First-principles data

When hexagonal HfTiBiAs [No. 187] is calculated with r²SCAN, the mean Bader basin volume (Hf) is 15.2 Å³, the mean Bader basin volume (Ti) is 11.5 Å³, the mean Bader basin volume (Bi) is 32.4 Å³ and the mean Bader basin volume (As) is 25.5 Å³. When tetragonal LaSc2In2 [No. 127] is calculated with r²SCAN, the mean Bader basin volume (La) is 27.0 Å³, the mean Bader basin volume (Sc) is 14.3 Å³ and the mean Bader basin volume (In) is 35.6 Å³. We ran r²SCAN on antiperovskite Mn3RhN [Pm-3m] and found that its mean Bader basin volume (Mn) is 10.4 Å³, its mean Bader basin volume (Rh) is 20.2 Å³ and its mean Bader basin volume (N) is 9.2 Å³. We ran r²SCAN on tetragonal Mg4Ga2N [No. 141] and found that its mean Bader basin volume (Mg) is 6.1 Å³, its mean Bader basin volume (Ga) is 33.8 Å³ and its mean Bader basin volume (N) is 21.0 Å³. When orthorhombic CaZnGeO4 [No. 63] is calculated with r²SCAN, the mean Bader basin volume (Ca) is 11.5 Å³, the mean Bader basin volume (Zn) is 11.2 Å³, the mean Bader basin volume (Ge) is 7.9 Å³ and the mean Bader basin volume (O) is 14.7 Å³. When tetragonal Cs2ReBr5F [No. 107] is calculated with r2SCAN+rVV10, the mean Bader basin volume (Cs) is 37.6 Å³, the mean Bader basin volume (Re) is 14.3 Å³, the mean Bader basin volume (Br) is 35.8 Å³ and the mean Bader basin volume (F) is 19.1 Å³. We ran r²SCAN on NpCu2Ge2 [I4/mmm] and found that its mean Bader basin volume (Np) is 21.4 Å³, its mean Bader basin volume (Cu) is 13.8 Å³ and its mean Bader basin volume (Ge) is 18.5 Å³. We ran r²SCAN on ScRuPtGa [F-43m] and found that its mean Bader basin volume (Sc) is 9.1 Å³, its mean Bader basin volume (Ru) is 18.1 Å³, its mean Bader basin volume (Pt) is 21.1 Å³ and its mean Bader basin volume (Ga) is 12.2 Å³.